First-principles data

Formula; Symmetry; Case; Theory; Remark; Result
wurtzite aluminium nitride; -; +3% [112̄0] uniaxial strain, lateral dimensions fixed; PBEsol; -; "mean nearest-neighbor separation 1.908 Å; shortest center-to-vertex distance in the N coordination polyhedron 1.908 Å; d_max from N to its first coordination shell 1.918 Å"
ZrTiN; Cmmm; (100) surface plane, 6.9 Å slab; PBEsol; -; "mean nearest-neighbor separation 2.102 Å; slab thickness between the outermost nuclei 5.973 Å; shortest interatomic distance 1.989 Å"
lutetium orthoborate; R3̄c; constrained to the ScBO₃ lattice; PBEsol; -; "mean nearest-neighbor separation 1.513 Å; Lu-site bond length averaged over the 6 nearest neighbours 2.133 Å"
FeTi₂S₂Se₂; C2/m; (110) surface plane, 9.7 Å slab; PBEsol; doubtful; "mean nearest-neighbor separation 2.293 Å; slab thickness between the outermost nuclei 8.823 Å; shortest interatomic distance 2.130 Å"